| formula | space group | theory | energy above hull [meV/atom] | cohesive energy [eV/atom] | states at Fermi level [per eV per atom] | unenhanced Sommerfeld coefficient [mJ/(mol K²)] | density [g/cm³] |
|---|---|---|---|---|---|---|---|
| CaRuGa | P4/nmm | r²SCAN | 2 | 4.13 | 0.53 | 3.75 | 5.45 |